DFT results

compound	space group	functional	volume of the unit cell (12 atoms) [Å³]	volume per atom [Å³]
Sc3Bi2Te	C2/m	hybrid DFT (HSE06)	315.6	26.30